Computed values

formula	symmetry	functional	shear modulus [GPa]	Young's modulus [GPa]	Poisson ratio	density [g/cm³]	hydrostatic bulk modulus [GPa]	universal anisotropy index
orthorhombic Y₂IrPtGa₄	Amm2, No. 38	r2SCAN meta-GGA	49.5	129	0.31	9.57	106	1.1